DFT results

| compound | space group | case | method | result |
|---|---|---|---|---|
| C9H11N3O2 | P-1 | - | HSE06 hybrid DFT | theoretical Eg^dir 4.52 eV; theoretical band gap with SOC 4.50 eV |
| SrZr(BO3)2 | R-3 | at 300 kelvin | r2SCAN meta-GGA | frequency below which phonons contribute 50% of κL 63 cm-1; frequency below which phonons contribute 90% of κL 177 cm-1 |